Rb2KAt3 (P-3m1) was studied in TM, where its cell volume equals 299.3 Å³ and its number of atoms in the cell equals 6.
Within DFT-r2SCAN, BaLa5In4 (P4/mmm) is found to have a unit cell volume of 349.1 Å³, a number of formula units Z of 1 and a volume per atom of 34.91 Å³.
Within DFT-HSE06, GeSiCSn (P-4m2) is found to have a unit cell volume of 144.9 Å³ and a number of atoms in the cell of 8.
Within PET-OMAD-S (machine-learned potential), HfZrN2 (P-6m2) is found to have a cell volume V of 46.13 Å³, a number of formula units Z of 1 and a volume per atom of 11.53 Å³.